{"compound": "In2SbSe2", "space_group": "C2/m, monoclinic", "system": "wavelength: 980, thickness: 1000, diameter: 20, bias: 1, gap: HSE06, bands: hse06", "method": "AMSET (on HSE06's bands)", "electron mobility in the photodiode [cm2/V·s]": 323.1, "photodiode hole mobility μ_h [cm2/V·s]": 19.1}